Simulation summary

| compound | symmetry | theory | result |
|---|---|---|---|
| La$_{5}$Si$_{2}$P$_{2}$ | Cmce | r²SCAN+rVV10 | ρλ along the worst axis 38.0 ×10⁻¹⁶ Ω m²; spin polarization of the current 16 % |
| Zn$_{4}$PdSc$_{5}$ | P4/mmm | r²SCAN | ρλ along the worst axis 16.6 ×10⁻¹⁶ Ω m² |
| Pd$_{8}$Ge$_{2}$Bi | C2/m | r²SCAN | ρλ along the worst axis 17.5 ×10⁻¹⁶ Ω m² |
| AlZnAu$_{2}$Ca | I$\bar{4}$m2 | r²SCAN | ρλ along the worst axis 15.7 ×10⁻¹⁶ Ω m² |
| Ga$_{12}$InMg$_{3}$ | P4/mmm | r²SCAN | ρλ along the worst axis 10.9 ×10⁻¹⁶ Ω m² |
| IrCoBa$_{2}$ | R3m | r²SCAN+rVV10 | ρλ along the worst axis 58.6 ×10⁻¹⁶ Ω m²; spin polarization of the current 14 % |
| Ag$_{9}$Pd$_{4}$Sc$_{11}$ | Cmmm | r²SCAN | ρλ along the worst axis 18.6 ×10⁻¹⁶ Ω m² |
| Ga$_{3}$InBa$_{4}$ | Pmm2 | r²SCAN | ρλ along the worst axis 52.3 ×10⁻¹⁶ Ω m²; spin polarization of the current -20 % |
| Hf$_{4}$C$_{2}$O | C2/m | r²SCAN | ρλ along the worst axis 31.8 ×10⁻¹⁶ Ω m² |
| BaCo2Al5 | Immm | r²SCAN | ρλ along the worst axis 52.4 ×10⁻¹⁶ Ω m² |
| PdSi$_{2}$ | Cmce | r²SCAN | ρλ along the worst axis 21.0 ×10⁻¹⁶ Ω m² |
| La$_{4}$SrSe$_{5}$ | C2/m | r²SCAN+rVV10 | ρλ along the worst axis 29.5 ×10⁻¹⁶ Ω m² |
| Pd$_{9}$V$_{2}$Nb | P4/mmm | r²SCAN | ρλ along the worst axis 28.4 ×10⁻¹⁶ Ω m²; spin polarization of the current -13 % |
| HfZrBi4 | P2/m | r²SCAN+rVV10 | ρλ along the worst axis 132 ×10⁻¹⁶ Ω m² |
| Rh5GeSi2 | Pbam | r²SCAN | ρλ along the worst axis 29.4 ×10⁻¹⁶ Ω m² |
| AlV$_{6}$Ti | Amm2 | r²SCAN | ρλ along the worst axis 40.9 ×10⁻¹⁶ Ω m²; spin polarization of the current 44 % |
| Fe$_{2}$YBC | Cmcm | r²SCAN | ρλ along the worst axis 77.6 ×10⁻¹⁶ Ω m² |
| ZrMg$_{2}$ | C2/m | r²SCAN | ρλ along the worst axis 20.0 ×10⁻¹⁶ Ω m² |
| Nb$_{10}$Si$_{6}$B | P$\bar{3}$1m | r²SCAN | ρλ along the worst axis 22.0 ×10⁻¹⁶ Ω m² |
| Pd$_{2}$CoHf | P4/mmm | r²SCAN | ρλ along the worst axis 59.8 ×10⁻¹⁶ Ω m² |
| Zn$_{6}$AuTi$_{5}$ | Immm | r²SCAN | ρλ along the worst axis 67.8 ×10⁻¹⁶ Ω m²; spin polarization of the current -5 % |
| La$_{5}$Si$_{2}$As$_{2}$ | Cmce | r²SCAN+rVV10 | ρλ along the worst axis 44.0 ×10⁻¹⁶ Ω m²; spin polarization of the current 40 % |
| TiFeRh4Zn2 | P4/mmm | r²SCAN | ρλ along the worst axis 34.5 ×10⁻¹⁶ Ω m²; spin polarization of the current 25 % |
| Ti5InSb2 | I4/mcm | r²SCAN | ρλ along the worst axis 61.5 ×10⁻¹⁶ Ω m² |